At the r²SCANh level, monoclinic HfO4Ta (space group #12) shows a net moment per formula unit of 0.00 μB.
At the rVV10 level, monoclinic HfMoSe2Te2 (space group #10) (remark: another spin order may be lower) shows a net moment per formula unit of 0.57 μB.
At the r2SCAN level, cubic CrCsN2 (space group #227) shows a net moment per formula unit of 0.99 μB.
At the AM05 level, orthorhombic MnO2 (manganese dioxide) (space group #58) shows a net moment per formula unit of 0.00 μB.
At the r2SCAN level, orthorhombic C4CuLu3 (space group #71) shows a net moment per formula unit of 0.00 μB.
According to PBEsol, tetragonal Ba2Co2F2OS2 (space group #139) (remark: another spin order may be lower) has a net moment per formula unit of 5.65 μB.
According to r2SCAN, rhombohedral ZrNF (zirconium nitride fluoride) (space group #166) has a net moment per formula unit of 0.00 μB.
At the r2SCAN level, Mn3Si4 (space group I4/mmm) (remark: the magnetic order is undecided) shows a net moment per formula unit of 0.81 μB.
According to r2SCAN, orthorhombic Gd2O5Zr (space group #63) has a net moment per formula unit of 0.00 μB.
According to HSE06+D3(BJ), rhombohedral Hf3Te8V (space group #166) (remark: doubtful) has a net moment per formula unit of 1.44 μB.
At the PBEsol level, hexagonal CsEuTe2 (space group #194) (remark: another spin order may be lower) shows a net moment per formula unit of 6.07 μB.
At the r2SCAN level, rhombohedral BiScO3 (bismuth scandate) (space group #161) shows a net moment per formula unit of 0.00 μB.
According to r2SCAN, orthorhombic NbSbSn (space group #69) has a net moment per formula unit of 0.00 μB.
According to r²SCAN+rVV10, La2AlSe5 (space group C2/m) has a net moment per formula unit of 0.00 μB.
At the r2SCAN level, tetragonal Au3V (space group #139) (remark: not the ground state) shows a net moment per formula unit of 2.65 μB.
According to r2SCAN, tetragonal CoMnSi2Ti (space group #119) (remark: another spin order may be lower) has a net moment per formula unit of 4.39 μB.
At the r2SCAN level, Rb3LaF6 (space group P21/c) shows a net moment per formula unit of 0.00 μB.
According to r²SCAN+rVV10, Cs5BiNbO3 (space group Cmc21) has a net moment per formula unit of 0.00 μB.
At the HSE06 level, tetragonal FeSn5 (space group #140) (remark: another spin order may be lower) shows a net moment per formula unit of 2.77 μB.
At the r2SCAN level, YTa3N6 (space group I4/mmm) shows a net moment per formula unit of 0.00 μB.
At the r2SCAN level, tetragonal CaP2Tc2 (space group #139) shows a net moment per formula unit of 0.00 μB.
According to r2SCAN, CaZnSnN2 (space group R3m) has a net moment per formula unit of 0.00 μB.
At the r²SCANh level, monoclinic Ge2SeTe (space group #6) shows a net moment per formula unit of 0.00 μB.
According to r2SCAN, cubic Ba3SSi (space group #221) has a net moment per formula unit of 0.00 μB.